Simulation summary

## C₂₀H₂₂Br₂N₂O₂ (space group P1̄, #2)
r2SCAN+rVV10 results
unsigned quadrupole coupling constant (QCC) of N: 1.20 MHz
highest nuclear quadrupole resonance frequency of nitrogen: 0.952 MHz
EFG V_zz (Br): -3.75 ×10²¹ V/m²
Br-site field-gradient asymmetry parameter: 0.25
unsigned quadrupole coupling constant (QCC) of Br: 28.0 MHz
highest nuclear quadrupole resonance frequency of bromine: 14.1 MHz

## Hf₅Te₄ (space group I4/m, #87)
r²SCAN results
plasma frequency ω_p: 2.65 eV
root-mean-square Fermi velocity: 3.29 ×10⁵ m/s
interconnect figure of merit ρλ: 24.4 ×10⁻¹⁶ Ω m²
ω_p,min: 2.65 eV
maximum plasma energy ħω_p: 2.66 eV
ρλ product along the best axis: 23.9 ×10⁻¹⁶ Ω m²

## Co₃Ru (space group P6̄m2, #187), for T = 300 K
r²SCAN results
percentage ratio of third-order to harmonic forces under classical thermal sampling: 17
four-phonon scattering as a percentage of all scattering of heat-carrying phonons: 13
wave-like tunneling share of κ_L in percent: 2

## Cs₂ZrO₃ (space group Cmcm, #63)
r²SCAN results
highest infrared-active longitudinal optical mode frequency: 725 1/cm